According to revTPSS, Ba3Be3As2PH3 [R3] has a cell volume (hexagonal axes) of 643.7 Å³, a number of formula units Z of 3 and a volume per atom of 17.88 Å³. At the r²SCAN level, tetragonal WNi$_8$ [I4/mmm, #139] shows a unit-cell volume (18 atoms) of 196.7 Å³. At the PBEsol level, tetragonal TiRuO$_4$ [I4$_1$md, #109] shows a unit cell volume (24 atoms) of 248.3 Å³ and a volume per atom of 10.35 Å³. According to PBEsol, orthorhombic MgTa$_2$S$_6$ [Imm2, #44] has a unit cell volume of 381.8 Å³ and a number of formula units Z of 2. According to SOGGA11, orthorhombic Hg$_4$MgSe$_4$Te [Imm2, #44] has a volume of the unit cell (20 atoms) of 660.4 Å³. According to r2SCAN+rVV10, orthorhombic LiAuI$_2$ [F222, #22] has a unit cell volume of 2086 Å³ and a number of atoms in the cell of 64. At the r2SCAN+rVV10 level, trigonal ScIn$_2$S$_4$ [P-3m1, #164] shows a unit cell volume of 342.3 Å³ and a number of atoms in the cell of 14. At the r2SCAN+rVV10 level, 3C-GaP shows a unit cell volume of 160.6 Å³, a number of atoms in the cell of 8 and a volume per atom of 20.08 Å³. According to r2SCAN+SOC, CaLi2 [Fd-3m] has a cell volume of 683.2 Å³, a number of atoms in the cell of 24 and a volume per atom of 28.46 Å³. According to rev-vdW-DF2, hexagonal MoReS$_4$ [P-6m2, #187] has a cell volume of 106.0 Å³ and a number of formula units Z of 1. At the PBEsol level, monoclinic Sr$_2$Ni$_2$Ru$_2$Si$_3$Ge [C2, #5] shows a volume of the conventional unit cell of 342.4 Å³ and a number of formula units Z of 2. According to r2SCAN+SOC, monoclinic HfMo$_2$TiN$_2$ [Pm, #6] has a cell volume of 76.28 Å³ and a number of formula units Z of 1. At the PET-OMat-S (machine-learned potential) level, orthorhombic Li$_2$SnSSe$_2$ [Imm2, #44] shows a unit cell volume of 298.4 Å³ and a number of atoms in the cell of 12. According to optB86b-vdW, beta-InSe has a volume of the conventional unit cell (Z = 4) of 239.1 Å³. According to rVV10, orthorhombic H$_2$HgNCl [Pmma, #51] has a unit-cell volume of 154.2 Å³ and a number of formula units Z of 2. According to HISS, orthorhombic BiMoN$_3$ [Cmcm, #63] has a cell volume V of 287.6 Å³, a number of atoms in the cell of 20 and a volume per atom of 14.38 Å³. At the PBE+D3 level, alpha-ZrW$_2$O$_8$ (remark: D3 may have made this false) shows a volume of the conventional unit cell (44 atoms) of 789.4 Å³. According to r2SCAN+rVV10, monoclinic Y$_6$PSe$_3$S$_2$ [C2/m, #12] has a unit-cell volume of 543.0 Å³, a number of formula units Z of 2 and a volume per atom of 22.62 Å³. At the PBE+U level, orthorhombic Na$_2$CaFeF$_7$ [Ima2, #46] shows a unit cell volume of 680.2 Å³, a number of formula units Z of 4 and a volume per atom of 15.46 Å³. At the PET-MAD-S 1.6+D3(BJ) (machine-learned potential) level, Mg3Zn5O8 [Cm] shows a cell volume V of 373.4 Å³ and a number of formula units Z of 2. According to PBE, NiSi [P63/mmc] has a unit-cell volume (Z = 2) of 51.44 Å³ and a volume per atom of 12.86 Å³. At the r²SCAN level, rhombohedral CaMgGe$_2$O$_6$ [R3, #146] shows a unit cell volume (hexagonal axes, Z = 3) of 317.4 Å³ and a volume per atom of 10.58 Å³. According to PBEsol, monoclinic CaZnAs [C2/m, #12] has a volume of the conventional unit cell of 264.5 Å³ and a number of atoms in the cell of 12. At the PBEsol level, rhombohedral Ni$_3$AgCu$_2$Au$_2$ [R3m, #160] shows a volume of the conventional unit cell (hexagonal axes, Z = 3) of 313.8 Å³ and a volume per atom of 13.07 Å³. According to vdW-DF3-opt2, FeOCl-type ZrNI has a unit cell volume of 144.4 Å³ and a number of atoms in the cell of 6. At the HSE06 level, RbK2ReO4 [I-4] shows a unit-cell volume (Z = 2) of 318.2 Å³. At the r²SCAN level, trigonal ScIr$_2$O$_6$ [P-31m, #162] shows a cell volume of 102.0 Å³ and a number of formula units Z of 1. At the PBEsol level, C49 HfSi2 [Cmcm] shows a volume of the conventional unit cell of 191.8 Å³ and a number of atoms in the cell of 12. According to r²SCAN, hexagonal ScNi$_3$H [P6$_3$/mmc, #194] has a cell volume V (Z = 2) of 104.6 Å³. At the OFR2 level, Ti2CuAl3 [P-6m2] shows a unit cell volume of 90.14 Å³ and a number of atoms in the cell of 6. According to MACE-MPA-0 (machine-learned potential), tetragonal V$_2$N [P4$_2$/mnm, #136] has a conventional cell volume (6 atoms) of 64.84 Å³ and a volume per atom of 10.81 Å³. According to HISS, tetragonal PbAl$_2$S$_4$ [I422, #97] has a cell volume (Z = 2) of 321.8 Å³ and a volume per atom of 22.98 Å³.